DFT results

crystal & symmetry & case & theory & result & experimental value \\
\hline
PtSnTe (platinum tin telluride) & P2₁3 & (110) slab, terminated by 2 Te, with Pt₂SnTe beneath, from the bulk band edges & DFT-HSE06 & surface ionisation energy 5.40 eV & - \\
Ca₅TeSe₄(310) slab & I4/m & Ca-terminated, with Ca₃TeSe₄ beneath, from the bulk band edges & DFT-HSE06 & surface ionisation energy 5.14 eV & - \\
SrGeS₃(100) slab & C2/m & Sr-terminated, with 2 S beneath, from the bulk band edges & r2SCAN+rVV10 & surface ionisation energy 6.46 eV & - \\
lutetium oxybromide (LuOBr) & - & 2D form, bilayer, parallel stacking, Br over Lu & r2SCAN+D3(BJ) & ionisation energy 7.42 eV & - \\
GaSbTe(001) slab & Pnma & - & r2SCAN+rVV10 & surface ionisation energy 5.17 eV & - \\
6H-BaGeO3 & P63/mmc & (11-22) surface & DFT-r2SCAN & surface ionisation energy 5.47 eV & - \\
hafnium(IV) nitride (Hf₃N₄) & C2/m & (001) slab, d_slab = 5.4 Å & DFT-PBEsol & surface ionisation energy 5.01 eV & - \\
boron oxide-II(010) slab & - & d_slab = 4.6 Å & DFT-HSE06 & surface ionisation energy 9.05 eV & - \\
MnGe(BO₃)₂(0001) slab & R-3 & terminated by half a layer of Mn, with BO₃ beneath, from the bulk band edges & r2SCAN+U & surface ionisation energy 4.76 eV & - \\
BiMnSnO₆ (bismuth manganese tin oxide) & P4₂nm & (100) slab, O-terminated, with 2 O, BiMnSn, 2 O, O, O and 2 O beneath, from the bulk band edges & DFT-HSE06 & surface ionisation energy 6.78 eV & - \\
spurrite (Ca₅Si₂O₈(CO₃)) & - & (100) slab, terminated by half a layer of Ca, with O, O, O, Ca, SiO, SiO, Ca, O, O, O, 2 Ca and O beneath, from the bulk band edges & DFT-r2SCAN & surface ionisation energy 4.51 eV & - \\
Al₆Ge₅ (aluminum germanide) & R-3c & (01-12) slab, Al-terminated, with Ge beneath, from the bulk band edges & DFT-r2SCAN & surface ionisation energy 4.85 eV & - \\
antifluorite distrontium silicide(111) slab & - & Sr-terminated, with Si beneath, from the bulk band edges & DFT-r2SCAN & surface ionisation energy 2.41 eV & - \\
TaNbO₄ (tantalum niobium oxide) & C2/m & (100) slab, O-terminated, with Nb beneath, from the bulk band edges & DFT-HSE06 & surface ionisation energy 4.54 eV & - \\
K3CeP2S8 & P21/c & (010) surface, ending in K over K and S, from the bulk band edges & r2SCAN+rVV10 & surface ionisation energy 3.62 eV & - \\
Au₃TaTe₄ (gold tantalum telluride) & P-43m & (100) slab, terminated by half a layer of Au, with 2 Te beneath, from the bulk band edges & DFT-HSE06 & surface ionisation energy 4.66 eV & - \\
CuHgSCl(001) slab & Pmma & Cl-terminated, with Cu₂Hg beneath, from the bulk band edges & r2SCAN+rVV10 & surface ionisation energy 5.65 eV & - \\
Ba2SrWO6 & C2/m & (11-1) surface, ending in O over 2 Ba, from the bulk band edges & DFT-HSE06 & surface ionisation energy 4.97 eV & - \\
MgBeSe₂ (magnesium beryllium selenide) & I-42d & (101) slab, terminated by half a layer of Se, with Mg beneath, from the bulk band edges & DFT-HSE06 & surface ionisation energy 6.54 eV & - \\
silica (SiO₂) & P6₂22 & (11-22) slab, O-terminated, with Si beneath, from the bulk band edges & DFT-r2SCAN & surface ionisation energy 9.05 eV & SiO2 (amorphous): surface ionisation energy = 9.4 eV \\
B20 osmium monosilicide(111) slab & - & terminated by half a layer of Os, with Si beneath, from the bulk band edges & DFT-HSE06 & surface ionisation energy 5.32 eV & - \\
BaPdO₃ (barium palladium oxide) & C2/m & (010) slab, d_slab = 8.4 Å & HISS & surface ionisation energy 6.89 eV & - \\
Ca₄Ru₂O₉ (calcium ruthenium oxide) & P2₁/c & (100) slab, terminated by half a layer of Ca, with O and CaO beneath, from the bulk band edges & DFT-HSE06 & surface ionisation energy 3.87 eV & - \\
Ba₄RhO₆ (barium rhodium oxide) & R-3c & (10-11) slab, Ba-terminated, with 2 O beneath, from the bulk band edges & DFT-HSE06 & surface ionisation energy 4.10 eV & - \\